{"formula": "Mg2TiRh3", "sg": "P4/mmm", "xc": "r2SCAN", "unit cell volume [Å³]": 88.20, "number of formula units Z": 1}
{"formula": "hcp lanthanum", "xc": "LDA", "unit cell volume [Å³]": 65.13, "number of atoms in the cell": 2}
{"formula": "Na3Ag2AuCl6", "sg": "C2/m, #12", "xc": "BEEF-vdW", "unit cell volume [Å³]": 710.0, "number of atoms in the cell": 24}
{"formula": "Cr3O5", "sg": "Cmcm", "xc": "r2SCAN+rVV10", "unit cell volume [Å³]": 339.2, "number of atoms in the cell": 32}
{"formula": "Hf2Co3NiSi4", "sg": "C222, #21", "xc": "r2SCAN", "unit cell volume (20 atoms) [Å³]": 262.6}
{"formula": "stannite Cu2CdSnSe4", "sg": "I-42m", "xc": "HSE06", "unit cell volume [Å³]": 397.8, "number of formula units Z": 2}
{"formula": "Nb3Cr2Mn7", "sg": "R-3m, #166", "xc": "r2SCAN", "unit cell volume (hexagonal axes) [Å³]": 526.3, "number of atoms in the cell": 36}
{"formula": "Zr4BTe4", "sg": "C2/m, #12", "xc": "r2SCAN", "unit cell volume [Å³]": 444.8, "number of atoms in the cell": 18}
{"formula": "copper", "xc": "r2SCAN", "unit cell volume (4 atoms) [Å³]": 45.76, "volume per atom [Å³]": 11.44}
{"formula": "MgZr2O5", "sg": "Cmcm", "xc": "HSE06", "unit cell volume [Å³]": 428.9, "number of atoms in the cell": 32}
{"formula": "Ag5Cu4", "sg": "I4/mmm", "xc": "HSE06", "unit cell volume (Z = 2) [Å³]": 275.0}
{"formula": "TaMoO4", "sg": "P21/c, #14", "xc": "LDA", "unit cell volume [Å³]": 123.0, "number of atoms in the cell": 12}
{"formula": "Cd2Zn2STe3", "sg": "Pm", "xc": "PET-OMAD-S (machine-learned potential)", "unit cell volume (8 atoms) [Å³]": 229.0, "volume per atom [Å³]": 28.63}
{"formula": "TaMnFe2Co4As4", "sg": "Pm, #6", "xc": "r2SCAN", "unit cell volume [Å³]": 157.3, "number of formula units Z": 1, "volume per atom [Å³]": 13.11}
{"formula": "InB3Sb2As2", "sg": "Amm2, #38", "xc": "SevenNet-0 (machine-learned potential)", "unit cell volume (16 atoms) [Å³]": 304.3}
{"formula": "NaGaSe2", "sg": "I-42d, #122", "xc": "r2SCAN+rVV10", "unit cell volume (16 atoms) [Å³]": 412.2}
{"formula": "Be2HgZnTe4", "sg": "Cm, #8", "xc": "HSE06", "unit cell volume [Å³]": 432.4, "number of atoms in the cell": 16, "volume per atom [Å³]": 27.02}
{"formula": "ReSSe", "sg": "P63mc, #186", "xc": "PBE+D3(BJ)", "unit cell volume [Å³]": 106.6, "number of atoms in the cell": 6}
{"formula": "BaMgPH", "sg": "P4/nmm, #129", "xc": "r2SCAN", "unit cell volume (Z = 2) [Å³]": 176.8}
{"formula": "Heusler LuCu2In", "sg": "Fm-3m", "xc": "PBE", "unit cell volume (Z = 4) [Å³]": 283.4}
{"formula": "WZ gallium arsenide", "xc": "Tersoff (force field)", "unit cell volume [Å³]": 90.31, "number of formula units Z": 2}
{"formula": "CaZnOTe", "sg": "P63mc, #186", "xc": "PBEsol+U", "unit cell volume [Å³]": 165.6, "number of atoms in the cell": 8}
{"formula": "CdSn3Te4", "sg": "P4/mmm, #123", "xc": "AM05", "unit cell volume [Å³]": 241.4, "number of atoms in the cell": 8}
{"formula": "Pb3ZrTi2O9", "sg": "P4mm", "xc": "LDA+U", "unit cell volume [Å³]": 191.1, "number of formula units Z": 1}